CuAl in P21/m, (110) surface, ending in Al over Al and 2 Cu; r2SCAN; outward displacement of the outermost Al atoms relative to the slab centre: -0.30 Å
triclinic Na₂Sb₅O₃(SCN)₂F₉ in No. 2; r2SCAN+rVV10; formation energy relative to the convex hull: 78 meV atom⁻¹; cohesive energy: 4.24 eV atom⁻¹; density ρ: 4.13 g cm⁻³; formation energy with SOC: -1.679 eV atom⁻¹